Simulation summary

PBE gives anti-Ruddlesden-Popper Sr4Sb2O (space group I4/mmm, #139) a volume of the unit cell of 435.8 Å³, a number of formula units Z of 2 and a volume per atom of 31.13 Å³.

rev-vdW-DF2 gives Mg3GeO4 (space group Cm, #8) a unit-cell volume of 173.7 Å³ and a number of atoms in the cell of 16.

HSE06 gives rubidium lutetium double phosphate (space group P-3m1, #164) a unit cell volume of 226.5 Å³ and a number of atoms in the cell of 14.

AM05 gives Bi2Sn2Te2S3 (space group Cm, #8) a unit cell volume (18 atoms) of 540.5 Å³.

r²SCAN gives AgMgLuLi (space group F-43m, #216) a unit cell volume of 324.6 Å³ and a number of formula units Z of 4.

r²SCAN gives Rh2RuCeB (space group P4/mmm, #123) a conventional cell volume (5 atoms) of 73.95 Å³ and a volume per atom of 14.79 Å³.

r²SCAN gives Co2AlB2 (space group Cmmm) a cell volume V of 88.40 Å³, a number of formula units Z of 2 and a volume per atom of 8.840 Å³.

HSE06 gives Bi2Sr4O (space group I4/mmm, #139) a cell volume of 441.7 Å³ and a number of formula units Z of 2.

r²SCAN predicts that Gd7Rh3 (space group P63mc) has a conventional cell volume of 527.2 Å³ and a number of atoms in the cell of 20.

PBE gives Cs4IrPtF12 (space group P-3m1) a cell volume (18 atoms) of 366.6 Å³.

r2SCAN+U+rVV10 predicts that Mg2CoCl6 (space group P-31m) has a unit cell volume of 195.0 Å³, a number of atoms in the cell of 9 and a volume per atom of 21.67 Å³.

PBE+U gives SnZn2SiO6 (space group R3, #146) a cell volume V (hexagonal axes) of 310.2 Å³ and a number of formula units Z of 3.

r²SCAN gives Ba2Ag3Ge5 (space group P-4m2) a unit cell volume of 231.4 Å³ and a number of atoms in the cell of 10.

rev-vdW-DF2 gives ZnCu2SnO4 (space group P4mm) a unit cell volume of 111.4 Å³ and a number of formula units Z of 1.

r²SCAN gives Sc2Sr4NaB8O18ICl2 (space group P4_2nm, #102) a cell volume V (72 atoms) of 969.8 Å³.

PBEsol predicts that Al2Ga2PSb3 (space group C2, #5) has a unit cell volume of 423.9 Å³ and a number of formula units Z of 2.

r2SCAN+rVV10 predicts that Sn2ZnSiO5 (space group I4mm, #107) has a unit cell volume of 230.6 Å³ and a number of formula units Z of 2.

r²SCAN predicts that Sn2GeSi5 (space group Amm2, #38) has a unit cell volume (16 atoms) of 380.8 Å³.

r²SCAN predicts that RhCr2C (space group R-3m, #166) has a unit cell volume (hexagonal axes, Z = 3) of 133.8 Å³.

r²SCAN predicts that Cd6S3SeTe2 (space group P3m1, #156) has a cell volume of 348.3 Å³, a number of formula units Z of 1 and a volume per atom of 29.03 Å³.

PET-MAD-S 1.6 (machine-learned potential) predicts that Zn2SnRb2Te4 (space group C2/m, #12) has a unit-cell volume of 616.0 Å³ and a number of atoms in the cell of 18.

MACE-MPA-0 (machine-learned potential) predicts that Al2In3As4Sb (space group R3m, #160) has a unit cell volume (hexagonal axes) of 844.7 Å³ and a number of formula units Z of 3.

r2SCAN+rVV10+SOC gives AgCsF6 (space group R-3, #148) a unit cell volume (hexagonal axes) of 397.4 Å³ and a number of formula units Z of 3.

r²SCAN predicts that Zn2RuLa3 (space group P4/mmm, #123) has a unit cell volume (Z = 1) of 151.2 Å³.